We ran SevenNet-0 (machine-learned potential) on bismuth scandate (P3m1, trigonal) and found that its conventional cell volume is 69.58 Å³ and its number of atoms in the cell is 5. When lanthanum dititanate (C2/m, monoclinic) is calculated with HSE, the conventional cell volume (22 atoms) is 362.7 Å³. We ran GGA-PBEsol on Ga1 In3 S3 Te1 (Pm, monoclinic) and found that its conventional cell volume (8 atoms) is 194.9 Å³. When Ni1 Rh2 S4 (Fd-3m, cubic) is calculated with r²SCAN, the conventional cell volume (Z = 8) is 908.5 Å³.